Mn₆PbCSn₃ (space group P6₃/mmc) / GGA-PBE / volume of the conventional unit cell 354.0 Å³ / number of atoms in the cell 22
Ag₂MoI₄O₁₄ (space group C2/c) / rev-vdW-DF2 / volume of the conventional unit cell (Z = 4) 1215 Å³
Zr5Co3Cu (space group I4mm) / r2SCAN meta-GGA / volume of the conventional unit cell (18 atoms) 314.3 Å³ / volume per atom 17.46 Å³
Zr₂WMoS₈ (space group P3m1) / PBE+D3(BJ) / volume of the conventional unit cell 232.2 Å³ / number of formula units Z 1
TlHgInF₂ (space group P2₁/m) / r²SCAN+rVV10 / volume of the conventional unit cell (Z = 2) 221.9 Å³ / volume per atom 22.19 Å³
Y₂AgP₂O (space group C2/m) / r2SCAN meta-GGA / volume of the conventional unit cell (Z = 4) 447.8 Å³
HfWN2 (space group P-6m2) / GGA-PBEsol / volume of the conventional unit cell (4 atoms) 43.09 Å³
ZnGaAlS₃O (space group P1) / r2SCAN meta-GGA / volume of the conventional unit cell (7 atoms) 131.1 Å³
TaNb₂CN₂ (space group Imm2) / GGA-PBE / volume of the conventional unit cell (Z = 2) 132.6 Å³
InGaTe₂ (space group P-6m2) / PBEsol+D3(BJ)-ATM / volume of the conventional unit cell (8 atoms) 245.1 Å³ / volume per atom 30.63 Å³
CrB-type ThPt / r²SCAN+rVV10 / volume of the conventional unit cell 194.9 Å³ / number of atoms in the cell 8
Mg3ZnSeS2Te (space group Fmm2) / GGA-PBEsol / volume of the conventional unit cell 1588 Å³ / number of atoms in the cell 64
antiperovskite Sc3InN (space group Pm-3m) / r2SCAN meta-GGA / volume of the conventional unit cell (5 atoms) 88.40 Å³ / volume per atom 17.68 Å³
Li5GaSe4 (space group P-42m) / HSEsol / volume of the conventional unit cell (10 atoms) 211.7 Å³ / volume per atom 21.17 Å³
body-centered cubic Mo / GGA-PBEsol / volume of the conventional unit cell 30.64 Å³ / number of atoms in the cell 2
LaAlGe (space group P-6m2) / HSE06 hybrid DFT / volume of the conventional unit cell (3 atoms) 70.27 Å³
Sr₂LaBiO₆ (space group P2₁) / GGA-PBE / volume of the conventional unit cell (Z = 2) 324.8 Å³
α-MnMoO4 (space group C2/m) / RPBE / volume of the conventional unit cell (Z = 8) 730.6 Å³
TlBiS₂ (space group R-3m) / r2SCAN meta-GGA / volume of the conventional unit cell (hexagonal axes, 12 atoms) 328.2 Å³
K₃SF (space group Pm-3m) / DFT-LDA / volume of the conventional unit cell (5 atoms) 115.0 Å³
Na₅Lu₃Fe₂O₁₀ (space group C2/m) / r²SCAN+U / volume of the conventional unit cell (Z = 2) 485.2 Å³
UPt₄B (space group P6/mmm) / GGA-PBEsol / volume of the conventional unit cell 189.9 Å³ / number of formula units Z 2 / volume per atom 15.82 Å³
CaMgGa₃ (space group I-4m2) / r2SCAN meta-GGA / volume of the conventional unit cell (10 atoms) 206.2 Å³ / volume per atom 20.62 Å³
PdSn (space group P6₃/mmc) / rVV10 / volume of the conventional unit cell (4 atoms) 85.22 Å³